First-principles data

According to r²SCAN, TaAu2 (P4/nmm) has a magnetic moment of 0.00 μB/formula unit. At the GGA-PBE level, Rb2Mn6Se7 (No. 12) shows a magnetic moment of 0.00 μB/formula unit.